Calculated properties

Sb2AsS2 (C2/m), sheet, 3-layer-thick film / DFT (LDA) / VBM depth below vacuum: 4.6 eV